DFT results

Calculations on Cu$_{2}$Fe$_{3}$O$_{24}$P$_{6}$V [P1] with r2SCAN+U yield a net moment of 0.1 μB/atom.
With r2SCAN+rVV10, we obtain for Mg20Sb13 [C2/m] (remark: the magnetic order is undecided) a net moment of 0.0 μB/atom.
Calculations on FeGaO$_{5}$Sr$_{2}$ [Cmc2$_{1}$] with r2SCAN+U yield a net moment of 0.0 μB/atom.
With r2SCAN meta-GGA, we obtain for Zr2Ti3Si4 [P21/c] a net moment of 0.0 μB/atom.
With r2SCAN0, we obtain for hexagonal FeGe [P6/mmm] a net moment of 1.4 μB/atom. Measurements on FeGe (B20, P213) find a saturation moment per atom of 0.5 μB (bulk, field-saturated helimagnet).
With GGA-PBEsol, we obtain for Sr4MnRe3Si4 [I-42m] (remark: not the ground state) a net moment of 0.3 μB/atom.
Calculations on Tl2FeSnCl6 [P-1] with r2SCAN+U+rVV10 yield a net moment of 0.0 μB/atom.
With HSE06 hybrid DFT, we obtain for Sr2ZrSnSi2O10 [P-1] a net moment of 0.0 μB/atom.